DFT results

Ga2GeSe in I-42d by r2SCAN+rVV10 => net magnetic moment 0.00 μB/formula unit